Formula  Space group  Functional  Result
Sn2Ge5Si  P3m1  HSE06  unit cell volume (8 atoms) 203.7 Å³
Ca3AsN  Pm-3m  r2SCAN+rVV10  cell volume 105.3 Å³; number of formula units Z 1
SmPd2Al3  P6/mmm  BEEF-vdW  unit-cell volume 109.6 Å³; number of atoms in the cell 6; volume per atom 18.26 Å³
Ir3Zn8  C2/m  r2SCAN  unit cell volume (22 atoms) 299.4 Å³
Na2InPuBr8  P2/m  r2SCAN+U  volume of the conventional unit cell (12 atoms) 388.8 Å³
SnMg3Hf4O12  Im-3  PBEsol  volume of the unit cell (40 atoms) 471.2 Å³
KSrHfTaN4  P4/nmm  r2SCAN  cell volume (Z = 2) 269.0 Å³; volume per atom 16.81 Å³
rhombohedral S  R-3  HSEsol  unit cell volume (hexagonal axes) 437.6 Å³; number of atoms in the cell 18